Task: estimate the r2SCAN + SOC result for ZrCoP (Pnma) (remark: The undoped crystal's own electrons and holes change the coefficient by 10 μV/K or more up to 10²¹ per cm³ at 300 K, up to 10²¹ at 600 K and up to 10²¹ at 900 K, and the second set's often at heavier doping and lower temperature too. Those values, of which some even have their sign reversed, hang on the overlap, and on giving electrons and holes the same relaxation time. r2SCAN can close a real gap. HSE06 gives these bands no gap).
Answer: Seebeck tensor component Saa at 300 K without doping 37 uV/K, Seebeck tensor component Saa at 600 K without doping 40 uV/K, Seebeck tensor component Saa at 900 K without doping 15 uV/K, Seebeck coefficient along b at zero doping and T = 300 K -18 uV/K, Seebeck coefficient along b at zero doping and T = 600 K -24 uV/K and Seebeck coefficient along b at zero doping and T = 900 K -24 uV/K